Computed values

- monoclinic C21H16Cl2O [C2/c]: r2SCAN+rVV10 unit cell volume 1594 Å³, number of formula units Z 4
- Zr3TiTe4 [P-6m2]: DFT-r2SCAN unit cell volume 188.6 Å³, number of formula units Z 1
- orthorhombic Rb2ZrTiS5 [Cmc21]: r2SCAN+rVV10 unit cell volume 994.0 Å³, number of atoms in the cell 36, volume per atom 27.61 Å³
- SrOBr [C2/m]: rVV10 unit cell volume 296.5 Å³, number of atoms in the cell 12
- cubic MnFePt6 [Fm-3m]: DFT-r2SCAN unit cell volume 474.2 Å³, number of atoms in the cell 32, volume per atom 14.82 Å³
- BaIrIn3 [I4mm]: DFT-r2SCAN unit cell volume 268.7 Å³, number of atoms in the cell 10
- ZnGa(CN2)N [Pmc21]: r2SCAN+rVV10 unit cell volume 830.9 Å³, number of atoms in the cell 72
- Cu2O [Pn-3m]: DFT (LDA) unit cell volume 74.28 Å³, number of formula units Z 2
- orthorhombic PdPtS2 [Pmmm]: HSEsol unit cell volume (Z = 1) 72.88 Å³, volume per atom 18.22 Å³
- monoclinic Ba2CuO2(OH)2 [C2/c]: r2SCAN+rVV10 unit cell volume 480.6 Å³, number of atoms in the cell 36
- MgAuAgIn [F-43m]: DFT-HSE06 unit cell volume (16 atoms) 301.0 Å³
- K2PdO2 [Cmc21]: DFT-r2SCAN unit cell volume (Z = 4) 330.1 Å³
- orthorhombic Al5P3Se3 [Pmm2]: rSCAN unit cell volume (11 atoms) 247.1 Å³
- monoclinic MnCd2In4Pb2 [C2/m]: DFT-r2SCAN unit cell volume 459.2 Å³, number of formula units Z 2, volume per atom 25.51 Å³
- orthorhombic SiC [Pnnm]: DFT (LDA) unit cell volume (Z = 4) 85.11 Å³, volume per atom 10.64 Å³
- BaPbMn2O6 [P63/mmc]: DFT-r2SCAN unit cell volume 245.8 Å³, number of formula units Z 2, volume per atom 12.29 Å³
- AlPS2Se2 [P1]: PET-OMAD-S (machine-learned potential) unit cell volume (6 atoms) 142.8 Å³
- tetragonal MoPt5Cu4 [P4/mmm]: DFT-PBEsol unit cell volume 135.9 Å³, number of formula units Z 1
- Na2SrGeO4 [I-42m]: DFT-r2SCAN unit cell volume 219.5 Å³, number of atoms in the cell 16, volume per atom 13.72 Å³
- rhombohedral InGa2AlO6 [R3]: SevenNet-0 (machine-learned potential) unit cell volume (hexagonal axes, 30 atoms) 314.8 Å³
- triclinic C9H10BrIO [P-1]: r2SCAN+rVV10 unit cell volume (Z = 2) 505.6 Å³, volume per atom 11.49 Å³
- monoclinic SrLaCuGaO5 [Cc]: r2SCAN+rVV10 unit cell volume 484.6 Å³, number of formula units Z 4
- parkerite-type Pd3Bi2Se2: PET-OMat-S (machine-learned potential) unit cell volume (Z = 4) 628.6 Å³
- tetragonal Zr2PdIn [P4/mmm]: N12 unit cell volume 78.80 Å³, number of formula units Z 1, volume per atom 19.70 Å³
- rhombohedral Ba2SrMn2O8 [R-3m]: PET-OMat-S (machine-learned potential) unit cell volume (hexagonal axes, Z = 3) 613.4 Å³
- L12 TaAl3: SevenNet-0 (machine-learned potential) unit cell volume 63.85 Å³, number of atoms in the cell 4
- monoclinic Ca4MgZnP2As2 [Cm]: MACE-MPA-0 (machine-learned potential) unit cell volume 476.8 Å³, number of formula units Z 2
- orthorhombic Co4AlIn2Ge [Pmmm]: r2SCAN+rVV10 unit cell volume 106.2 Å³, number of atoms in the cell 8
- tetragonal LiBeAs [P4/nmm]: DFT (LDA) unit cell volume 82.66 Å³, number of formula units Z 2
- trigonal WVC [P3m1]: DFT-r2SCAN unit cell volume (Z = 1) 34.92 Å³, volume per atom 11.64 Å³
- orthorhombic PdPS [Pbcn]: DFT-r2SCAN unit cell volume (24 atoms) 449.8 Å³
- trigonal SrMgCu2As2 [P-3m1]: DFT-PBEsol unit cell volume (6 atoms) 111.5 Å³